Simulation summary

compound	method	remark	valence offset (film less substrate) [eV]	conduction offset (film less substrate) [eV]
I41/amd ZrSiO4(100) on I41/amd ScVO4(100)	r2SCAN+rVV10 with HSE06 band edges	-	-0.222	2.13
ZnSnAs$_2$(110) (I$\bar{4}$2d)/Ge(110) (Fd$\bar{3}$m) heterojunction	HSE	not checked against measurements	-0.46	-0.51